## X2-Y<sub>2</sub>SiO<sub>5</sub> (C2/c, no. 15)
r2SCAN results
energy above the convex hull: 0.0 meV atom⁻¹
energy of cohesion: 7.04 eV per atom
density: 4.43 g/cm^3
observed: density 4.49 g/cm³ (I2/a setting)

## NiTi (Pnma, no. 62)
r2SCAN results
reflectance (λ = 450 nm): 52 %
reflectance (λ = 550 nm): 53 %
reflectance (λ = 633 nm): 53 %
reflectance (λ = 650 nm): 54 %

## Al<sub>5</sub>ZnIr<sub>6</sub> (Cmmm, no. 65)
r2SCAN results
remark: metallic, and in good metals electrons carry most of the heat
ratio of bulk to shear moduli (K/G): 1.80
compressional wave velocity: 5.57 km s⁻¹
sound velocity v<sub>T</sub> (shear mode): 3.15 km s⁻¹
mean sound velocity v<sub>m</sub>: 3.50 km s⁻¹
θ<sub>Debye</sub>: 439 K
minimum lattice contribution to the thermal conductivity: 1.2 W/mK

## WPt2S4Te2 (C2/m)
r2SCAN results
density: 7.711 g/cm^3
mean NN distance: 2.461 Å
lattice parameter along the a axis: 19.03 Å
b lattice parameter: 3.556 Å
lattice parameter c: 6.154 Å
interaxial angle β in the conventional cell: 98.06 deg

## Ba2InBiO (P21/m)
r2SCAN+rVV10 results
√⟨u²⟩ per Cartesian component for Ba at 298 K: 0.115 Å
√⟨u²⟩ per Cartesian component for In at 298 K: 0.116 Å
√⟨u²⟩ per Cartesian component for Bi at 298 K: 0.115 Å
√⟨u²⟩ per Cartesian component for O at 298 K: 0.118 Å

## WTeS (F-43m)
r2SCAN results
magnetic moment per atom: 0.11 μB/atom

## triclinic AgSeO3 (P-1)
r2SCAN+rVV10 results
Bader partial charge averaged over Ag sites: 1.02 e
Bader partial charge averaged over Se sites: 2.04 e
Bader partial charge averaged over O sites: -1.02 e

## IrNiO<sub>4</sub> (P2/c, no. 13)
r2SCAN results
bulk modulus K: 164 GPa

## Sr6Ca2MnFe7O24 (Cmm2)
HSE06 results
computed E<sub>g</sub> (one spin channel): 1.75 eV

## MgCdZnHgTe4 (Pmm2)
PBEsol results
density: 5.829 g/cm^3
mean NN distance: 2.744 Å
lattice parameter along the a axis: 4.501 Å
b lattice parameter: 4.514 Å
lattice parameter c: 12.80 Å
mean bond length between the Te site and its 4 nearest neighbours: 2.765 Å

## La<sub>2</sub>SiO<sub>4</sub>Se (Pbcm, no. 57)
an estimate of Ce³⁺'s light (r2SCAN+U ΔSCF and a learned potential's force constants, scaled to measurement) results
estimated photon energy of 5d → 4f emission from trivalent cerium: 3.42 eV

## Mg<sub>3</sub>CaO<sub>4</sub> (Pmmm, no. 47), evaluated at temperature T = 300 K
r2SCAN results
phonon frequency below which 50% of the heat is carried: 112 1/cm
phonon frequency below which 90% of the heat is carried: 346 1/cm

## PdSc<sub>3</sub>Si<sub>3</sub> (C2/m, no. 12)
r2SCAN results
G: 71.7 GPa
Young's modulus (Y): 179 GPa
Poisson's coefficient ν: 0.25
density: 4.41 g/cm^3
bulk modulus: 117 GPa
A<sub>U</sub>: 0.11

## Al<sub>4</sub>Ca<sub>2</sub>SrO<sub>9</sub> (R32, no. 155)
MACE-MPA-0+D3(BJ) (machine-learned potential) results
remark: without LO-TO splitting
highest phonon wavenumber at q = 0 (without LO–TO splitting): 825 1/cm

## AuPdSr<sub>2</sub>N (P4/mmm, no. 123)
r2SCAN results
V<sub>zz</sub>(Sr): -13.4 ×10²¹ V/m²
(V<sub>xx</sub> − V<sub>yy</sub>)/V<sub>zz</sub> at the Sr site: 0.12
magnitude of the Sr quadrupole coupling constant: 99.1 MHz
highest Sr NQR frequency: 16.5 MHz
V<sub>zz</sub>(N): 1.70 ×10²¹ V/m²
(V<sub>xx</sub> − V<sub>yy</sub>)/V<sub>zz</sub> at the N site: 0.00

## W<sub>2</sub>MoHfSi<sub>4</sub> (Pmmm, no. 47)
vdW-DF-cx results
density of states within about 0.2 eV of the Fermi energy: 0.595 states/eV per atom

## Sc<sub>6</sub>TeO<sub>12</sub> (R-3, no. 148), oxygen-site carbon (C<sub>O</sub>), Wyckoff site 18f, x = 0.03, y = 0.19, z = 0.88, optimal growth conditions for forming this defect
r2SCAN with HSE06 band edges results
ΔE<sub>f</sub>(q = +4) with the Fermi energy at the VBM: -3.37 eV
ΔE<sub>f</sub>(q = +1) with the Fermi energy at the VBM: 3.38 eV
ΔE<sub>f</sub>(q = -1) with the Fermi energy at the VBM: 9.84 eV
ΔE<sub>f</sub>(q = -2) with the Fermi energy at the VBM: 13.39 eV

## Ga<sub>3</sub>Ti<sub>2</sub> (P4/m, no. 83)
r2SCAN results
elastic constant C<sub>11</sub>: 209 GPa
elastic constant C<sub>12</sub>: 67.0 GPa
elastic constant C<sub>13</sub>: 80.2 GPa
elastic constant C<sub>33</sub>: 199 GPa
elastic constant C<sub>44</sub>: 103 GPa
elastic constant C<sub>66</sub>: 67.1 GPa

## SrAl2S4 (Cccm), Zn substituting for Al, 1 in 12
r2SCAN+D3(BJ) results
substitution energy: 2.96 eV

## Sn<sub>3</sub>AuMg<sub>4</sub> (P4/mmm, no. 123)
r2SCAN results
bulk modulus K: 56 GPa

## Pt<sub>2</sub>TiSe<sub>6</sub> (P-3m1, no. 164), at a pressure of 8 GPa
r2SCAN+D3(BJ) results
mean atomic volume: 18.9 Å3/atom

## TiTaW2 (F-43m)
r2SCAN results
G: 78.7 GPa
Young's modulus (Y): 212 GPa
Poisson's coefficient ν: 0.35
density: 15.1 g/cm^3
bulk modulus: 231 GPa
A<sub>U</sub>: 0.00

## BaSr2O (Fd-3m)
r2SCAN+rVV10 results
energy above the convex hull: 159 meV atom⁻¹
energy of cohesion: 3.61 eV per atom
density: 3.18 g/cm^3

## Cd<sub>5</sub>Ru<sub>6</sub>P (Immm, no. 71)
PET-OMat-S (machine-learned potential) results
Voigt–Reuss–Hill shear modulus: 48.54 GPa
isotropic Young's modulus in the Voigt–Reuss–Hill (VRH) scheme: 129.5 GPa
Hill-averaged Poisson ratio: 0.334
polycrystalline longitudinal sound velocity: 4.407 km s⁻¹
polycrystalline shear wave velocity: 2.202 km s⁻¹
Debye temperature from elastic constants: 288.4 K

## Zn<sub>2</sub>SiO<sub>4</sub>-I
r2SCAN results
electron Fröhlich coupling constant: 1.84
electron-polaron binding energy E<sub>b</sub>: 118 meV
polaronic electron mass: 0.55 mₑ
Fröhlich electron-phonon coupling parameter for holes: 5.39
binding energy E<sub>pol</sub> of a hole polaron: 367 meV
hole polaron effective mass: 17 mₑ

## BiSiSe<sub>3</sub> (R-3, no. 148), holes
r2SCAN+SOC results
remark: The undoped crystal's own electrons and holes change the coefficient by 10 μV/K or more up to 10¹⁸ per cm³ at 600 K and up to 10¹⁹ at 900 K, and the second set's often at heavier doping and lower temperature too. Those values hang on the gap, and on giving electrons and holes the same relaxation time. r2SCAN usually makes a gap too narrow. HSE06 gives these bands a gap of 0.72 eV
peak relaxation-time-normalized power factor at 300 K: 3.3 ×10¹⁰ W/(m K² s)
peak relaxation-time-normalized power factor at 600 K: 12 ×10¹⁰ W/(m K² s)
peak relaxation-time-normalized power factor at 900 K: 23 ×10¹⁰ W/(m K² s)

## NpOCl<sub>4</sub> (I4/m, no. 87), evaluated at temperature T = 300 K
r2SCAN+rVV10 results
lattice thermal conductivity κ<sub>L</sub> of an individual 100 nm crystallite along the a axis: 0.55 W/mK
lattice thermal conductivity along the b axis within a single 100 nm grain: 0.55 W/mK
κ<sub>L</sub> along c in a single 100 nm grain: 4.2 W/mK

## Ba2Ca3 (Cmce)
r2SCAN results
ρλ product along the least favorable axis: 108 ×10⁻¹⁶ Ω m²

## Ti4SiC3 (P63/mmc), (10-11) surface
r2SCAN results
surface energy σ: 2.33 J m⁻²

## junction between GaAs and MgSe<sub>0.0625</sub>S<sub>0.9375</sub> on GaAs(110)
HSE06+SOC results
remark: this method failed a lab check: barrier for electrons
conduction band offset E<sub>c</sub>(MgSe0.0625S0.9375) − E<sub>c</sub>(GaAs): 0.509 eV

## ZnSiN<sub>2</sub> (I-42d, no. 122)
PBEsol results
min. optical phonon freq. at Γ (imag. as negative): 179.0 1/cm
direction-averaged optical dielectric constant: 5.226
orientation-averaged phonon thermal conductivity at 300 K: 53.82 W/mK
lattice thermal conductivity perpendicular to the c axis at 300 K: 52.82 W/mK
lattice thermal conductivity in the c direction at 300 K: 55.84 W/mK
κ<sub>l</sub>,avg (300 K, no isotope scattering): 56.61 W/mK

## Ni<sub>2</sub>PbTl<sub>2</sub>O<sub>6</sub> (C2/m, no. 12)
r2SCAN+U results
ΔH<sub>f</sub>: -0.88 eV per atom